First-principles data

## Zr6C5 (space group P3112, #151)
DFT (r2SCAN) results
occupation n_4d per Zr atom: 2.8
occupation n_2p per C atom: 3.3
occupied C 2p band centre relative to EF: -2.84 eV

## Y2Ni4Ge3Si (space group P-4m2, #115)
DFT (r2SCAN) results
occupation n_4d per Y atom: 2.2
occupied Y 4d band centre relative to EF: -2.86 eV
occupation n_3d per Ni atom: 8.9
occupied Ni 3d band centre relative to EF: -2.24 eV
occupation n_4s per Ge atom: 1.4
occupied Ge 4s band centre relative to EF: -9.32 eV

## Cs3Na(O2)4 (space group I-42m)
DFT (r2SCAN) results
occupation n_5p per Cs atom: 5.9
occupied Cs 5p band centre relative to the VBM: -8.09 eV
occupation n_2p per O atom: 4.3
occupied O 2p band centre relative to the VBM: -4.29 eV

## La2FeNiSi4 (space group Amm2, #38)
DFT (r2SCAN) results
occupation n_5d per La atom: 2.4
occupied La 5d band centre relative to EF: -2.64 eV
occupation n_4f per La atom: 0.2
occupied La 4f band centre relative to EF: -1.94 eV
occupation n_3d per Fe atom: 6.9
occupied Fe 3d band centre relative to EF: -2.10 eV

## AlNbCl8 (space group Cmcm, #63)
r2SCAN+rVV10 results
occupation n_3p per Al atom: 1.5
occupation n_4d per Nb atom: 3.5
occupation n_3p per Cl atom: 5.3
occupied Cl 3p band centre relative to the VBM: -1.81 eV

## RuIrF6 (space group R-3)
DFT (r2SCAN) results
occupation n_4d per Ru atom: 6.0
occupied Ru 4d band centre relative to the VBM: -2.25 eV
occupation n_5d per Ir atom: 6.9
occupied Ir 5d band centre relative to the VBM: -2.33 eV
occupation n_2p per F atom: 5.5
occupied F 2p band centre relative to the VBM: -5.94 eV

## C12H10Br3N2Sb (space group P-1, #2)
r2SCAN+rVV10 results
occupation n_5s per Sb atom: 1.9
occupied Sb 5s band centre relative to the VBM: -7.38 eV
occupation n_5p per Sb atom: 1.8
occupied Sb 5p band centre relative to the VBM: -3.56 eV
occupation n_4p per Br atom: 5.4
occupied Br 4p band centre relative to the VBM: -1.81 eV

## Mg2Ti4O9 (space group P-3c1, #165)
r2SCAN+U results
occupation n_3d per Ti atom: 2.0
occupied Ti 3d band centre relative to the VBM: -5.24 eV
occupation n_2p per O atom: 5.1
occupied O 2p band centre relative to the VBM: -5.46 eV